First-principles data

PBEsol+D3(BJ) run on BaSr3Zn2 (P4mm), +2% uniaxial strain along [001] finished: average DOS within approximately ±0.2 eV of the Fermi level = 0.784 states/eV per atom, strain-induced change in total energy = 1.484 meV atom⁻¹, tension-positive uniaxial stress = 0.687 GPa
r²SCAN run on CrFeSi (#65) finished: principal EFG component V_zz at the Fe site = 1.95 ×10²¹ V/m², η of the EFG at Fe = 0.04, principal EFG component V_zz at the Si site = -0.62 ×10²¹ V/m², η of the EFG at Si = 0.69
r²SCAN+SOC run on (101)-oriented SrRhGa surface (#129), 15.0 Å thick layer finished: E_vac − E_F = 3.71 eV
r²SCAN+rVV10 run on Sb4As3Se (#6) finished: free-carrier plasma energy without interband screening = 4.62 eV, smallest principal Drude plasma energy ħω_p = 3.18 eV, energy of the lowest-lying plasmon = 17.42 eV, plasmonic quality factor −ε_1/ε_2 at 633 nm = 0.42, percentage of solar radiation absorbed by an opaque slab = 27 %, luminous transmittance of a 10 nm thick film = 11 %
r²SCAN run on Co2PtNi (#38) (remark: doubtful: the average over energy may be far from the value at the Fermi level itself, and can even change the other way) finished: average DOS within approximately ±0.2 eV of the Fermi level = 0.800 states/eV per atom, spin polarization ratio near the Fermi energy = -65.32 %
r²SCAN run on Sr2MgPtO6 (#225) finished: R at λ = 450 nm = 6 %, R at λ = 550 nm = 5 %, R at λ = 633 nm = 14 %, R at λ = 650 nm = 15 %
HSE run on Ag3Al5 (#187) (remark: without LO-TO splitting) finished: highest-frequency Γ mode without LO–TO splitting = 274 cm-1
r²SCAN run on BaAgScSeS2 (Cmcm) finished: principal EFG component V_zz at the S site = 3.73 ×10²¹ V/m², η of the EFG at S = 0.67, S NQCC (absolute value) = 6.26 MHz, highest S NQR frequency = 3.36 MHz